We ran PET-OMAD-S (machine-learned potential) on Bi3As5Se12 (space group Pm) (remark: doubtful: the cell and its end members may not have kept one structure) and found that its energy of mixing from Bi2Se3 and As2Se3 in the Pnma structure is 25.18 meV/atom.